Computed values

- tetragonal MgMnCo2 (P4/mmm, No. 123): GGA-PBEsol longitudinal wave speed c_L in a polycrystal 6.158 km s⁻¹, v_t (polycrystal) 3.478 km s⁻¹, θ_D from the mean sound velocity 503.1 K
- luzonite-type In0.25Ga0.75N: r²SCAN (remark: signs depend on the cell's orientation) piezo coefficient d14 3.4 pC/N
- a-Zn0.69In0.31O1.155: r2SCAN+rVV10 (remark: a learned potential made the glass) constant-volume specific heat (harmonic approximation, 500 K) 0.498 J g⁻¹ K⁻¹, constant-volume specific heat (harmonic approximation, 600 K) 0.511 J g⁻¹ K⁻¹
- B-tantalum pentoxide (C2/c, No. 15), Ge on the Ta site: r2SCAN with HSE06 band edges zero-phonon line energy E_ZPL for capture of an electron by the defect with charge 0 3.65 eV, avg. phonon energy (e⁻ capture at q = 0) 65 meV
- orthorhombic WNi2Pt (Pnma, No. 62): r²SCAN EFG tensor eigenvalue V_zz for W 7.71 ×10²¹ V/m², EFG asymmetry (W) 0.23
- SnSiF6 (C2/c): r²SCAN avg. Bader vol. (Sn) 20.0 Å3, avg. Bader vol. (Si) 2.3 Å3, avg. Bader vol. (F) 13.3 Å3
- Li2CoSnS4 (Pc): r2SCAN shifted to the HSE06 gap RI (λ = 589 nm, ⊥ ab plane) 2.23, index of refraction at 4° to the a-axis for a wavelength of 589 nm 2.26, n(589 nm) at 4° from the b axis 2.27
- cubic Sc12Co6Rh (Im-3, No. 204): r²SCAN net spin moment 0.03 Bohr magnetons per atom
- tetragonal Y4CdPdAg2 (P4/mmm, No. 123), (1+1) SL: PET-OMAD-S (machine-learned potential) formation enthalpy -0.48 eV atom⁻¹
- Fe4Pt (I4/m), double counting: fixed, bands: r2scan, kelvin: 600: r2SCAN+DMFT at 600 K with a fixed double counting, paramagnetic DMFT spectral gap in the paramagnetic state 0.0 eV, equal-time local moment from DMFT 2.536 μ_B
- Tb2GaAlO6 (P21/c): HSE (remark: 4f levels left out) calculated minimum direct band gap 6.86 eV
- orthorhombic Dy6Ni2Ge (Immm, No. 71), spin polarization neglected: r²SCAN N(E_F) 0.859 per eV per atom
- cubic HfNbMnFe (F-43m, No. 216): HSE DOS within ~0.2 eV of E_F 0.240 states/eV per atom, mean Fermi velocity ⟨v_F⟩ 4.427 10⁵ m/s
- cubic NaAgTe (F-43m, No. 216): MS2 calculated bandgap 0.72 eV
- monoclinic MgPt2Sn2 (C2/m, No. 12): r²SCAN average volume per atom 22.0 Å3/atom
- InVO4 (Cmcm), +1% biaxial strain in the (001) plane: r²SCAN electron band mass 2.38 m0
- τ-Zr2Co21B6, double counting: fixed, kelvin: 600: r2SCAN+DMFT at 600 K with a fixed double counting smaller of the magnetic-ion shares of the valence and conduction band edge states in DMFT, taken as 0 when no gap exists or a wide band sets it 0.00 %
- tetragonal ZnMnTe2 (P-4m2, No. 115): r2SCAN+rVV10 hole effective mass in the ab plane 1.2 m0, c-axis hole effective mass 1.2 m0
- triclinic Lu4Hf3O12 (P-1, No. 2): r²SCAN shear modulus G 83.3 GPa, Young's modulus of elasticity 217 GPa, Poisson's ratio (μ) 0.30, crystallographic density D_x 9.94 g/cm^3, bulk modulus B 184 GPa, A_U 0.40
- monoclinic Ag2NiRhO4 (P2/m, No. 10): r²SCAN net spin moment 0.12 Bohr magnetons per atom
- monoclinic MnNpBr5 (C2/c, No. 15): HSE calculated minimum direct band gap 3.56 eV
- La2Ni3Si2 (P21/c): r²SCAN incompressibility 96 GPa
- hexagonal Hf5Al4 (P63/mcm, No. 193): r2SCAN+SOC average volume per atom 19.1 Å3/atom
- monoclinic CsBaNbSe4 (P21/m, No. 11): HSE calculated minimum direct band gap 2.65 eV, calculated fundamental gap including spin–orbit effects 2.52 eV